DFT results

Nb2Co2Al in #12 was studied in r2SCAN, where its volume of the conventional unit cell equals 142.5 Å³ and its number of formula units Z equals 2.

LaRhB in #12 was studied in r2SCAN, where its unit cell volume (12 atoms) equals 205.7 Å³ and its volume per atom equals 17.14 Å³.

SrCa3Zn2W2O12 in #1 was studied in vdW-DF-C09, where its volume of the unit cell (20 atoms) equals 236.8 Å³.

CuGaSe2 in P63/mmc was studied in PBEsol, where its unit cell volume (8 atoms) equals 179.4 Å³ and its volume per atom equals 22.43 Å³.

Within r2SCAN, Ca2LaGaN in P4/mmm is found to have a volume of the conventional unit cell (5 atoms) of 119.1 Å³.

Mg3ZnS3Te in #6 was studied in r2SCAN, where its conventional cell volume equals 193.7 Å³, its number of formula units Z equals 1 and its volume per atom equals 24.21 Å³.

NbI5 in P-1 was studied in r²SCANh, where its cell volume V (12 atoms) equals 502.7 Å³.

Li6MgAl2 in #166 was studied in r2SCAN, where its cell volume (hexagonal axes, 27 atoms) equals 465.5 Å³ and its volume per atom equals 17.24 Å³.

Within r2SCAN, YRh2B2 in #139 is found to have a cell volume V (10 atoms) of 137.3 Å³.

Within PET-OMat-S (machine-learned potential), CsRbLi2Br2Cl2 in #38 is found to have a unit cell volume of 511.3 Å³ and a number of atoms in the cell of 16.

Within PBEsol, HfZrTaN3 in I4mm is found to have a volume of the conventional unit cell of 134.4 Å³ and a number of atoms in the cell of 12.

Within HSE12s, TaOs2In in #225 is found to have a conventional cell volume (Z = 4) of 255.2 Å³.

cubic inverse perovskite Ba3SnN was studied in LAK, where its volume of the unit cell (5 atoms) equals 176.9 Å³ and its volume per atom equals 35.37 Å³.

LaTi2BiO6 in R32 was studied in PBEsol, where its volume of the conventional unit cell (hexagonal axes) equals 359.8 Å³ and its number of atoms in the cell equals 30.

RhPtAl2 in #139 was studied in r2SCAN, where its cell volume V equals 110.3 Å³, its number of formula units Z equals 2 and its volume per atom equals 13.79 Å³.

SiH2Se in Pnna was studied in r²SCAN+rVV10, where its cell volume V (Z = 4) equals 289.1 Å³.